DFT results

Compound  Space group  Theory  Volume [Å³ per atom]
NaRh2Sn2  P4/mbm  r2SCAN  18